Simulation summary

LiBS2 in I-42d, No. 122 by MACE-MPA-0 (machine-learned potential) -> volume of the unit cell (Z = 4) 237.8 Å³
CuAl2Se3I in Cm, No. 8 by SevenNet-0 (machine-learned potential) -> volume of the unit cell (Z = 2) 363.2 Å³
rock salt HfN in Fm-3m, No. 225 by HSEsol -> volume of the unit cell 90.56 Å³, number of formula units Z 4
Co4Pd3Pt in Cm by PET-OMat-S (machine-learned potential) -> volume of the unit cell 213.9 Å³, number of formula units Z 2
NaBa2CuH6 in Fm-3m, No. 225 by r²SCAN -> volume of the unit cell 535.6 Å³, number of atoms in the cell 40, volume per atom 13.39 Å³
CsAuTe in Pmma by r2SCAN+rVV10 -> volume of the unit cell (6 atoms) 233.3 Å³
ScHfTi4 in P-6, No. 174 by r²SCAN -> volume of the unit cell (6 atoms) 115.0 Å³
M'-LuTaO4 in P2/c by r²SCAN -> volume of the unit cell 143.5 Å³, number of formula units Z 2